First-principles data

Bi6O12Pb (P-1)
functional: r²SCAN
volume of the conventional unit cell (Z = 2): 607.2 Å³

MnMoN (I-4m2)
functional: MACE-MPA-0 (machine-learned potential)
volume of the conventional unit cell (12 atoms): 135.5 Å³

Cu3In (Pm-3m)
functional: PET-OMAD-S (machine-learned potential)
volume of the conventional unit cell (Z = 1): 54.56 Å³

CaO6SeTi (P-31m)
functional: GGA-PBEsol
volume of the conventional unit cell: 225.7 Å³
number of formula units Z: 2

rock-salt TiC (Fm-3m)
functional: MS2
volume of the conventional unit cell (Z = 4): 80.99 Å³

δ-Pd2Al3 (P-3m1)
functional: r²SCAN
volume of the conventional unit cell: 79.50 Å³
number of atoms in the cell: 5

AlGaInO6Sc (R3)
functional: SevenNet-0 (machine-learned potential)
volume of the conventional unit cell (hexagonal axes): 354.3 Å³
number of formula units Z: 3

Rh3SnSr2 (R-3m)
functional: vdW-DF2
volume of the conventional unit cell (hexagonal axes): 412.0 Å³
number of formula units Z: 3

B2O3 (Cc)
functional: r²SCAN
volume of the conventional unit cell: 143.6 Å³
number of atoms in the cell: 20
volume per atom: 7.180 Å³

Fe2Pd8Zn (C2/m)
functional: r²SCAN
volume of the conventional unit cell: 317.7 Å³
number of formula units Z: 2

Cs6LaSc(AsO4)4 (C2/m)
functional: r²SCAN
volume of the conventional unit cell (Z = 2): 1060 Å³
volume per atom: 18.92 Å³

MoN4WZn2 (P-6m2)
functional: SevenNet-0 (machine-learned potential)
volume of the conventional unit cell: 77.42 Å³
number of formula units Z: 1

S3Se2TeZr3 (P3m1)
functional: r2SCAN+D3(BJ)
volume of the conventional unit cell: 223.9 Å³
number of atoms in the cell: 9

elemental nitrogen (N) (P6_3/mmc)
functional: rev-vdW-DF2
remark: doubtful: two programs disagree under rev-vdW-DF2
volume of the conventional unit cell: 87.89 Å³
number of atoms in the cell: 4

SC16 GaAs (Pa-3)
functional: r²SCAN
volume of the conventional unit cell: 337.5 Å³
number of atoms in the cell: 16

ordered Zn0.6Hg0.4S0.8Se0.2 (I-4m2)
functional: GGA-PBEsol
volume of the conventional unit cell: 443.1 Å³
number of atoms in the cell: 20
volume per atom: 22.16 Å³

C4MoZr3 (R-3m)
functional: r²SCAN
volume of the conventional unit cell (hexagonal axes, 24 atoms): 294.7 Å³

B3Co10Ge (Fm-3m)
functional: r²SCAN
volume of the conventional unit cell (Z = 8): 1103 Å³

CdMoTeO6 (P-421m)
functional: r²SCAN
volume of the conventional unit cell: 255.1 Å³
number of formula units Z: 2

AgAsIn2S2 (I-4m2)
functional: GGA-PBEsol
volume of the conventional unit cell (12 atoms): 303.8 Å³

ordered Ga0.5Al0.5As (C2)
functional: PET-OMat-S (machine-learned potential)
volume of the conventional unit cell: 568.3 Å³
number of atoms in the cell: 24

Cd2SeTe (P-4m2)
functional: bond-order (force field)
volume of the conventional unit cell: 122.5 Å³
number of formula units Z: 1

BFMg2O3 (Pna2_1)
functional: r2SCAN+U
volume of the conventional unit cell: 268.0 Å³
number of atoms in the cell: 28

Zr2IrAuSn2 (R3m)
functional: MACE-MPA-0 (machine-learned potential)
volume of the conventional unit cell (hexagonal axes, 18 atoms): 403.8 Å³
volume per atom: 22.43 Å³